1. Mn2AsCl [P4mm]: r2SCAN+U+rVV10 unit cell volume 86.04 Å³, number of formula units Z 1
2. Rh4Cu [I4/m]: r²SCAN unit cell volume 133.5 Å³, number of atoms in the cell 10
3. HfSnO4 [P2/c]: r2SCANh unit-cell volume 144.0 Å³, number of formula units Z 2
4. Ba3SrCa3 [P6/mmm]: r²SCAN unit cell volume 791.6 Å³, number of atoms in the cell 14, volume per atom 56.54 Å³
5. Zn4Se3S [P-43m]: HSE06 volume of the unit cell 178.6 Å³, number of formula units Z 1
6. TaPd [Pmma]: HISS unit cell volume 63.96 Å³, number of formula units Z 2
7. BaLa4Ag5 [P4/mmm]: revTPSS cell volume V 279.3 Å³, number of atoms in the cell 10
8. NbC [P-6m2]: PBEsol unit-cell volume (Z = 1) 22.70 Å³, volume per atom 11.35 Å³
9. AuBiSSe [R3m]: PBEsol unit cell volume (hexagonal axes) 266.0 Å³, number of formula units Z 3
10. Ca3Zn2Ga [P4/mmm]: PET-OMAD-S (machine-learned potential) unit cell volume (6 atoms) 141.4 Å³, volume per atom 23.57 Å³
11. dicesium telluride [Pnma]: PET-OMAD-S (machine-learned potential) unit cell volume 601.2 Å³, number of formula units Z 4, volume per atom 50.10 Å³
12. Na2ScSbTe4 [P2/m]: r²SCAN unit cell volume (8 atoms) 243.7 Å³